DFT results

formula, symmetry, functional, result
MgZn2P2, P-3m1, r²SCAN, electron Fröhlich parameter αe 0.507; electron polaron binding energy 20 meV; polaronic electron mass 0.25 m_0; Fröhlich α (holes) 0.847; hole polaron binding energy 34 meV; effective mass of the hole polaron 0.92 m_0
Cu3Ta7O19, No. 176, r²SCAN, electron Fröhlich parameter αe 1.92; electron polaron binding energy 132 meV; polaronic electron mass 1.1 m_0; average ħω_LO 67 meV
BaSr3Sn2, No. 26, r²SCAN, electron Fröhlich parameter αe 0.489; electron polaron binding energy 6.9 meV; polaronic electron mass 0.20 m_0; Fröhlich α (holes) 0.638; hole polaron binding energy 9.0 meV; effective mass of the hole polaron 0.29 m_0
Li8Ta2O9, No. 2, r²SCAN, electron Fröhlich parameter αe 3.94; electron polaron binding energy 342 meV; average ħω_LO 81 meV